Formula	Space group	Case	Functional	Remark	Result
trigonal GaSiO<sub>3</sub>	P-31m	temperature: 300, grain: 50	DFT (r2SCAN)	-	lattice thermal conductivity along the most conductive direction at room temperature (BTE, r2SCAN) 49.47 W m-1 K-1; κ<sub>L</sub> (avg., isotopically pure, 300 K, r2SCAN-BTE) 43.44 W m-1 K-1; four-phonon contribution to the total scattering rate of heat-carrying phonons at room temperature (BTE, r2SCAN) 2.7 %; thermal-conductivity-weighted median phonon mean free path at room temperature from r2SCAN BTE calculations 292.8 nm; phononic thermal conductivity κ<sub>ph</sub> parallel to the crystallographic a axis at room temperature from the BTE at the r2SCAN level 49.47 W m-1 K-1; component of the lattice thermal conductivity tensor along b at room temperature (DFT-r2SCAN, BTE) 49.47 W m-1 K-1
rhombohedral CaPdSb<sub>2</sub>O<sub>6</sub>	R3	-	DFT-PBEsol	doubtful	directionally averaged hole effective mass (harmonic mean) 3.864 m₀